| Formula | Space group | System | Functional | Surface semilocal ionisation energy [eV] | Surface semilocal electron affinity [eV] |
|---|---|---|---|---|---|
| CuAlTe2 | I-42d | (110) surface | r²SCAN+rVV10 | 4.99 | 3.31 |